r2SCAN gives the (111) Ta3Ga2 surface [P4/mbm] a surface energy of 2.6 J/m².